| crystal | symmetry | case | functional | remark | computed band gap [eV] |
|---|---|---|---|---|---|
| Cu$_2$I$_3$Rb(0 0 1) surface | Pnma | 16.6 Å thick | hybrid DFT (HSE06) | - | 3.6 |
| SSe$_3$TeZn$_5$ | Imm2 | - | DFT-PBEsol | - | 1.0 |
| Hf2Zr2S7Se | P3m1 | - | DFT (r2SCAN) | - | 0.8 |
| BaCN$_2$ | I4/mcm | - | hybrid DFT (HSE06) | - | 3.9 |
| AgAsO$_5$V | C2/c | - | r²SCAN+U | - | 0.7 |
| BeCdS$_2$ | I$\bar{4}$2d | - | hybrid DFT (HSE06) | - | 3.6 |
| GeNdSi | Imma | - | DFT (r2SCAN) | 4f levels left out | 0.0 |
| RbAg2AsS4 | I222 | - | hybrid DFT (HSE06) | - | 1.6 |